crystal	space group	system	method	remark	result
K₃Fe₅P₆O₂₄	C2/c, #15	-	r2SCAN+U	-	hole effective mass at 4 degrees from the crystallographic a direction 1.5 mₑ; hole effective mass mh* at 4° from the (001) normal 38 mₑ
PrHo3S6	P21/m	-	r2SCAN	-	elastic stiffness C44 40.2 GPa; elastic stiffness C55 37.5 GPa; elastic stiffness C66 27.5 GPa; elastic stiffness C15 0.2 GPa; elastic stiffness C25 -1.1 GPa; elastic stiffness C35 -9.8 GPa
Al₄CuCa₃	Pmmn, #59	-	r2SCAN	-	CIELAB lightness 80; a* value -1; b* value 6; C* 6
PdHfHg	P4/nmm, #129	-	SevenNet-l3i5 (machine-learned potential)	-	formation energy -0.4 eV atom⁻¹
AlCo₄Fe	P3m1, #156	-	r2SCAN	-	maximum local magnetic moment 2.99 μB; saturation magnetization 1.65 T; magnitude of the spin polarization at the Fermi level 57 %; energy of the lowest non-ferromagnetic order relative to the ferromagnetic state 96.7 meV per magnetic atom
CrKRb₂F₆	Fm3̄m, #225	-	r2SCAN + SOC	-	orbital moment μL of Cr for spins parallel to the a axis -0.025 μB
MnNbGe	Pnma, #62	-	r2SCAN	-	maximum ρλ over the transport axes 26.0 ×10⁻¹⁶ Ω m²; transport spin polarization -12 %
Pd₄Sr₂Sb₃As	P4̄m2, #115	-	r2SCAN	-	average volume of strontium atoms by Bader partitioning 19.3 Å3; average volume of palladium atoms by Bader partitioning 22.0 Å3; average volume of antimony atoms by Bader partitioning 25.9 Å3; average volume of arsenic atoms by Bader partitioning 22.5 Å3
CuZn	Pnma	-	r2SCAN	-	average volume of copper atoms by Bader partitioning 12.6 Å3; average volume of zinc atoms by Bader partitioning 12.3 Å3
non-crystalline Hf₀.₃Zr₀.₂₅Ti₀.₂₃Al₀.₂₂O₁.₈₉	-	-	r2SCAN+rVV10	a learned potential made the glass; this method failed its lab check; its conductivities tend to be low	thermal conductivity (Allen-Feldman, 600 K) 1.15 W/m-K
single-layer α-In₂Se₃ (tetrahedral In down) on an Ag(111) electrode	-	-	r2SCAN+rVV10	-	ideal work of separation (unrelaxed) 0.555 J m-2; interlayer distance 2.72 Å; work function Φ of the contact 4.36 eV; change in E_vac after adding the 2D layer 1.16 eV
Ba2SnGeN	P21/m	-	r2SCAN+rVV10	-	Ba 5p electron count per atom (filled states) 6.0; barycentre of the filled part of the Ba 5p band referenced to the Fermi energy -13.71 eV; Sn 5s electron count per atom (filled states) 1.6; barycentre of the filled part of the Sn 5s band referenced to the Fermi energy -7.18 eV; Sn 5p electron count per atom (filled states) 3.2; barycentre of the filled part of the Sn 5p band referenced to the Fermi energy -2.04 eV
CoRhScSi₂(100) surface	I4̄m2, #119	t_film = 7.7 Å	r2SCAN	-	near-Fermi-level density of states (DOS, window half-width ≈ 0.2 eV) 0.591 states/eV per atom
Cu3Fe4V6O24	P1	-	r2SCAN+U	-	saturation magnetization 0.025 T
Rh₅MgScP₂	P4/mmm, #123	-	r2SCAN	-	principal EFG component Vzz at the Sc site -4.19 ×10²¹ V/m²; quadrupole asymmetry parameter for scandium 0.00; absolute value of eQV_zz/h at the scandium nucleus 22.3 MHz; highest NQR transition frequency for Sc 4.77 MHz; principal EFG component Vzz at the Mg site 0.19 ×10²¹ V/m²; quadrupole asymmetry parameter for magnesium 0.00
Ru₂CaAs₂	I4/mmm, #139	-	r2SCAN	-	interband part of Im ε(ω) at a photon energy of 0.5 eV 12; interband part of Im ε(ω) at a photon energy of 0.75 eV 14; interband part of Im ε(ω) at a photon energy of 1 eV 13; interband part of Im ε(ω) at a photon energy of 1.25 eV 16; interband part of Im ε(ω) at a photon energy of 1.5 eV 15; interband part of Im ε(ω) at a photon energy of 2 eV 17